DFT results

r2SCAN predicts that Au6Ba2PdPt [C2/m] has an average QTAIM atomic volume of Ba of 26.8 Å³, an average QTAIM atomic volume of Pd of 21.4 Å³, an average QTAIM atomic volume of Pt of 24.0 Å³ and an average QTAIM atomic volume of Au of 24.2 Å³.

r2SCAN gives the AgC2Li (11-20) surface [P-6m2] (3.8 Å thick film) a specific surface energy of 0.3 J m⁻².

r2SCAN predicts that CaHf2Pt2 [I4/mmm] has a cell volume per atom of 23 Å³ per atom.

r2SCAN gives Be2SSe [I-42d] a D_calc of 3.40 g/cm^3, a signed distance to the hull of all other phases (positive above) of 10 meV/atom and an atomization energy per atom of 4.34 eV/atom.

HSE06 gives Y on Hf's site next to Y on Hf's site in HfO2 [Pca21] (remark: the host may rearrange around Y_Hf–Y_Hf(+2); shallow levels aren't counted) an upper limit of the stable charge-state range of 2 e.

PBEsol gives YZn2Zr [Amm2] a wavenumber of the lowest-lying optical phonon at the Brillouin zone centre (negative if imaginary) of 109.8 cm⁻¹.

r2SCAN+rVV10 predicts that In2SeTe2 [I4_1md] has a cell volume per atom of 40 Å³ per atom.

r2SCAN gives Cr2FeSe4 [C2/m] a Cr–Se nearest-neighbor distance of 2.51 Å and a Fe–Se nearest-neighbor distance of 2.56 Å.

r2SCAN gives Y2OSeF2 [P63/m] a cell volume per atom of 16 Å³ per atom.

HSE06 gives the (10-11) surface of LaC8 [P6/mmm] (9.5 Å film) a calculated VBM–CBM gap of 0.0 eV.

r2SCAN+rVV10 gives CaCo2NiO6 [Pnma] a maximum local magnetic moment of 0.86 μ_B, a magnetic polarization J of 0.00 T and a lowest energy among non-FM spin configurations, referenced to FM of -6 meV per magnetic atom.

PET-OMAD-S (machine-learned potential) predicts that AlLiTe2 [P-3m1] has a cell volume per atom of 23 Å³ per atom.

r2SCAN gives Pd4Cu7Au [P-3m1] an ε′(633 nm) of -10 and an imaginary relative permittivity (2nk) at 633 nm of 15.

r2SCAN+U shifted to the HSE06 gap predicts that BaDy2MnO5 [Pnma] (remark: 4f levels left out) has a threshold energy for direct absorption of 1 per micrometer of 4.35 eV, a calculated absorption threshold measured from the band-gap energy of 1.47 eV, a threshold energy for direct absorption of 10 per micrometer of 5.32 eV, an α at 589 nm (direct transitions only) of 0.00 per μm and an ideal solar cell efficiency for a 0.5 μm thick absorber with direct absorption only of 0.5 %.

HSE06 + spin-orbit coupling predicts that hole-type charge carriers in NbRh2Sb2Y [Pmn2_1] has a maximum S²σ/τ at 300 K of 6.0 ×10¹⁰ W/(m K² s), a maximum S²σ/τ at 600 K of 20 ×10¹⁰ W/(m K² s) and a maximum S²σ/τ at 900 K of 35 ×10¹⁰ W/(m K² s).

r2SCAN+U gives B7Co3IO13 [R3c] an E_above_hull of 0.0 meV/atom, a D_calc of 4.33 g/cm^3 and a formation enthalpy with spin-orbit coupling of -2.278 eV/atom.